Computed values

Calculations on tetragonal Mn2FeF6 [P42/mnm] with a study of an altermagnet's splitting in HSE06 (with r2SCAN+U's k-mesh correction) (remark: from a coarse k-mesh) yield an average altermagnetic splitting ⟨ΔE⟩ from HSE06 of 0.021 eV.
Calculations on tetragonal CuCrTeO6 [P42nm] with a test of r2SCAN+U's magnetic order (no splitting calculated) (remark: not an altermagnet) yield an average altermagnetic splitting ⟨ΔE⟩ from HSE06 of 0.000 eV.